Computed values

| Formula | Symmetry | Method | Result |
|---|---|---|---|
| InGaS2 | Pmn2_1, No. 31 | RPBE+D3 | volume of the unit cell 180.7 Å³; number of formula units Z 2 |
| Hf6OsTe2 | P-62m | rev-vdW-DF2 | unit cell volume 188.0 Å³; number of atoms in the cell 9; volume per atom 20.89 Å³ |
| Ge3Si7 | R3m, No. 160 | GFN1-xTB (tight binding) | unit cell volume (hexagonal axes) 677.9 Å³; number of formula units Z 3 |
| Bi3Tl3Se2STe3 | Cm, No. 8 | GGA-PBEsol | cell volume 739.6 Å³; number of formula units Z 2; volume per atom 30.82 Å³ |
| Rb10K9In(N3)20 | P1 | r2SCAN+rVV10 | unit cell volume (Z = 1) 1352 Å³; volume per atom 16.90 Å³ |
| BeHg4S4Te | R3m, No. 160 | PET-OMAD-S (machine-learned potential) | unit cell volume (hexagonal axes) 734.3 Å³; number of formula units Z 3 |
| B2NP | P3m1, No. 156 | GGA-PBE | unit-cell volume 35.44 Å³; number of atoms in the cell 4 |
| Sr2NbTiO6 | P4/mmm, No. 123 | r2SCAN meta-GGA | cell volume 125.8 Å³; number of atoms in the cell 10 |
| ZrMo2O8 | C2, No. 5 | r2SCAN+rVV10 | cell volume V (Z = 2) 280.9 Å³ |
| YC2 | C2/m, No. 12 | N12 | conventional cell volume 153.9 Å³; number of atoms in the cell 12 |
| Cs2CdZrO4 | I-4, No. 82 | MACE-MPA-0 (machine-learned potential) | unit cell volume 373.9 Å³; number of formula units Z 2 |
| Ba3La6Co2Cu | P-31m | HSE06 hybrid DFT | cell volume (Z = 1) 469.5 Å³; volume per atom 39.12 Å³ |
| Ag4BiF10 | I4/m, No. 87 | r2SCAN meta-GGA | unit-cell volume 414.6 Å³; number of atoms in the cell 30 |
| TiVSi4 | F222, No. 22 | GGA-PBE | volume of the conventional unit cell (24 atoms) 322.5 Å³ |
| In3GaSe3S | Cm, No. 8 | HSE06+D3 | cell volume V 448.9 Å³; number of formula units Z 2 |
| Y3NiZn3 | Imm2, No. 44 | r2SCAN meta-GGA | unit cell volume (Z = 2) 298.9 Å³; volume per atom 21.35 Å³ |
| BaMgTe2 | P4/mmm, No. 123 | vdW-DF-C09 | cell volume 143.2 Å³; number of formula units Z 1 |
| Na2Ag3SbO8 | R-3, No. 148 | r2SCAN meta-GGA | cell volume V (hexagonal axes, Z = 3) 589.3 Å³ |
| Li6PS5At | Cc | r2SCAN meta-GGA | unit cell volume 1067 Å³; number of formula units Z 4 |
| CSi11 | Pmm2, No. 25 | SevenNet-0 (machine-learned potential) | unit-cell volume 220.9 Å³; number of formula units Z 1; volume per atom 18.41 Å³ |
| Zr2Nb3Si4 | P2_1/c, No. 14 | r2SCAN meta-GGA | conventional cell volume 300.2 Å³; number of formula units Z 2 |
| Ag11V12O36 | C2, No. 5 | r2SCAN meta-GGA | cell volume V 1713 Å³; number of atoms in the cell 118 |
| chalcostibite CuSbS2 | Pnma | r2SCAN meta-GGA | unit-cell volume (16 atoms) 335.8 Å³ |
| NbRuIrCu | Pmmm, No. 47 | mBEEF | unit cell volume (Z = 1) 55.33 Å³ |